Calculated properties

Q: What does PET-OMat-S (machine-learned potential) give for Cd2Hg2ZnSe5 (R3m) (+1.2% biaxial strain in the (10-10) plane)?
A: The elastic strain energy is 1.852 meV atom⁻¹ and the mean biaxial stress (tension positive) is 0.837 GPa.

Q: What does DFT-r2SCAN give for AgAlS2 (P3m1) (-1.5% (0001) biaxial strain)?
A: The elastic strain energy is 4.367 meV atom⁻¹ and the mean biaxial stress (tension positive) is -2.612 GPa.

Q: What does DFT-r2SCAN give for Ba3Mg2Cu2Bi4 (P-3m1) (+1% (0001) biaxial strain)?
A: The elastic strain energy is 1.600 meV atom⁻¹ and the mean biaxial stress (tension positive) is 0.878 GPa.

Q: What does GFN1-xTB (tight binding) give for AlB3N4 (P-43m) (+3% strain along [111], no Poisson relaxation)?
A: The elastic strain energy is 10.78 meV atom⁻¹ and the uniaxial normal stress (compression negative) is 15.36 GPa.

Q: What does EAM (force field) give for TiAg3 (P63/mmc) (-2% (0001) biaxial strain)?
A: The elastic strain energy is 9.669 meV atom⁻¹ and the mean biaxial stress (tension positive) is -4.757 GPa.

Q: What does bond-order (force field) give for CdZnTe2 (Pmm2) (biaxially strained by +2% in the (001) plane, cell otherwise fixed)?
A: The elastic strain energy is 7.390 meV atom⁻¹ and the mean biaxial stress (tension positive) is 1.855 GPa.

Q: What does PET-OMAD-S+D3(BJ) (machine-learned potential) give for SiSSe (Ima2) (+1% (010) biaxial strain) (remark: doubtful: it relaxed to a cell whose proportions differ from the given one's by over 8%)?
A: The elastic strain energy is 0.799 meV atom⁻¹ and the mean biaxial stress (tension positive) is 0.548 GPa.

Task: estimate the SCAN result for Fe4HfSi3 (P4/mmm) (biaxially strained by -3% in the (001) plane, cell otherwise fixed).
Answer: elastic strain energy 43.04 meV atom⁻¹ and mean biaxial stress (tension positive) -21.44 GPa

Task: estimate the DFT-PBEsol result for Ga4P3As (P3m1) (-0.5% (11-20) biaxial strain).
Answer: elastic strain energy 0.575 meV atom⁻¹ and mean biaxial stress (tension positive) -0.891 GPa

Task: estimate the DFT-PBEsol result for PbCdSTe (R3m) (+1.5% (0001) biaxial strain).
Answer: elastic strain energy 2.963 meV atom⁻¹ and mean biaxial stress (tension positive) 1.226 GPa

Q: What does PET-OMat-S (machine-learned potential) give for CaIr2SiGe (I4mm) (+2% biaxial strain in the (100) plane, other dimensions held)?
A: The elastic strain energy is 11.55 meV atom⁻¹ and the mean biaxial stress (tension positive) is 4.988 GPa.

Task: estimate the DFT-r2SCAN result for wurtzite ZnO (P63mc) (+2% uniaxial strain along [11-20], other dimensions held).
Answer: elastic strain energy 3.048 meV atom⁻¹ and uniaxial normal stress (compression negative) 4.105 GPa

Q: What does MACE-MPA-0 (machine-learned potential) give for ScAuGe (P63mc) ([11-20] axis strained uniaxially by -1%)?
A: The elastic strain energy is 0.561 meV atom⁻¹ and the uniaxial normal stress (compression negative) is -0.948 GPa.

Q: What does HSE12s give for Ag5Sn (R32) (+1.2% (10-10) biaxial strain)?
A: The elastic strain energy is 0.183 meV atom⁻¹ and the mean biaxial stress (tension positive) is 0.566 GPa.

Q: What does DFT (LDA) give for BeZn3Te4 (P-4m2) (-1.2% biaxial strain in the (100) plane)?
A: The elastic strain energy is 2.795 meV atom⁻¹ and the mean biaxial stress (tension positive) is -1.384 GPa.

Q: What does DFT-r2SCAN give for Ba4N2HI (R-3m) ([0001] axis strained uniaxially by +1.5%)?
A: The elastic strain energy is 1.004 meV atom⁻¹ and the uniaxial normal stress (compression negative) is 0.775 GPa.

Q: What does PET-OMat-S (machine-learned potential) give for CaCu4In (F-43m) (+2% (110) biaxial strain)?
A: The elastic strain energy is 5.483 meV atom⁻¹ and the mean biaxial stress (tension positive) is 2.662 GPa.

Task: estimate the DFT-PBEsol result for Cu2HgBrCl2I (P1) (+1.6% (001) biaxial strain).
Answer: elastic strain energy 0.924 meV atom⁻¹ and mean biaxial stress (tension positive) 0.343 GPa

Task: estimate the DFT-PBEsol result for Ba6Sr2MgCa3 (Imm2) (+1.5% strain along [100], no Poisson relaxation).
Answer: elastic strain energy 0.808 meV atom⁻¹ and uniaxial normal stress (compression negative) 0.370 GPa

Q: What does MACE-MPA-0 (machine-learned potential) give for CoPt4 (I4/mmm) (biaxially strained by +1.6% in the (001) plane, cell otherwise fixed)?
A: The elastic strain energy is 12.66 meV atom⁻¹ and the mean biaxial stress (tension positive) is 8.127 GPa.

Task: estimate the MEAM (force field) result for L12 FePt3 (Pm-3m) (-1.6% biaxial strain in the (001) plane) (remark: not the ground state).
Answer: elastic strain energy 5.840 meV atom⁻¹ and mean biaxial stress (tension positive) -4.314 GPa

Q: What does DFT-PBEsol give for CsCuBr3 (I4/mmm) ([001] axis strained uniaxially by +1.6%)?
A: The elastic strain energy is 0.490 meV atom⁻¹ and the uniaxial normal stress (compression negative) is 0.383 GPa.